Calculated properties

When ZrW₂MoC₄ (C2/m) is calculated with DFT-r2SCAN, the E_f is -0.2 eV per atom.

When Li2MnSiO4 (Pmn21) is calculated with r2SCAN+U, the E_f is -2.6 eV per atom.

When ScMgHfFe (P4mm) is calculated with DFT-r2SCAN, the E_f is 0.0 eV per atom.

When Zr₃O₃N₂ (Cm) is calculated with DFT-r2SCAN, the E_f is -2.9 eV per atom.

We ran DFT-r2SCAN on Ca₂YPd₉ (P4/mmm) and found that its E_f is -0.6 eV per atom.

When Ba2RuIr3O12 (Cm) is calculated with DFT-r2SCAN, the E_f is -1.4 eV per atom.

When Fe2CoPt2Ni (P4mm) is calculated with DFT-HSE06 (remark: doubtful: it includes the strain energy of another functional's geometry), the E_f is -0.3 eV per atom.

When Li2H4O2BrI (Pmm2) is calculated with SevenNet-0+D3(BJ) (machine-learned potential), the E_f is -1.4 eV per atom.

When KLaSrF6 (P3) is calculated with DFT-HSE06, the E_f is -3.9 eV per atom.

When C3H9In (R-3) is calculated with r2SCAN+rVV10, the E_f is -0.1 eV per atom.

When SrSnSO₆ (P312) is calculated with DFT (LDA) (remark: doubtful: it includes the strain energy of another functional's geometry), the E_f is -2.1 eV per atom.

When TiFe₃Tl₂ (P4/mmm) is calculated with r2SCAN-L (remark: doubtful: it includes the strain energy of another functional's geometry), the E_f is 0.4 eV per atom.

When Mn₇Co₅Po₂ (Amm2) is calculated with DFT-r2SCAN, the E_f is -0.1 eV per atom.

We ran r2SCAN+SOC on In₅P₄As (I4̄m2) and found that its E_f is -0.4 eV per atom.

When NiPtO₃ (R3̄) is calculated with r2SCAN+U, the E_f is -0.9 eV per atom.

We ran DFT (LDA) on VCu (Pm3̄m) and found that its E_f is 0.3 eV per atom.

When BaMn2O4(O2)2 (Fddd) is calculated with DFT-r2SCAN, the E_f is -1.6 eV per atom.

When RbCu₂Sc₃Te₆ (C2/m) is calculated with r2SCAN+rVV10, the E_f is -1.1 eV per atom.

When TiVMoPt (F4̄3m) is calculated with DFT-r2SCAN, the E_f is -0.5 eV per atom.

When Cs₃Pd₂Cl₇ (I4/mmm) is calculated with r2SCAN+rVV10, the E_f is -1.6 eV per atom.

We ran DFT-HSE06 on LiAgHgTaTe₄ (P222) (remark: doubtful: it includes the strain energy of another functional's geometry) and found that its E_f is -0.4 eV per atom.

We ran r2SCANh on CaPb₁₅Tm₈Sb₈O₄₈ (P1) and found that its E_f is -2.1 eV per atom.

We ran DFT-r2SCAN on Na3Li3Sc2F12 (Ia-3d) and found that its E_f is -3.6 eV per atom.

When HfAgAu₆ (C2/m) is calculated with DFT-r2SCAN, the E_f is -0.3 eV per atom.

When LiHf₂ZrN₄ (P4/mmm) is calculated with DFT-r2SCAN, the E_f is -1.8 eV per atom.

When LaCo₂Ge₂ (I4/mmm) is calculated with DFT-r2SCAN, the E_f is -0.5 eV per atom.

When HoYGeI₂ (P3m1) is calculated with r2SCAN+rVV10, the E_f is -1.4 eV per atom.

We ran r2SCAN+rVV10 on Ag₂AsSe₃ (Imm2) and found that its E_f is -0.1 eV per atom.

We ran DFT-r2SCAN on La2CS (R-3m) and found that its E_f is -1.3 eV per atom.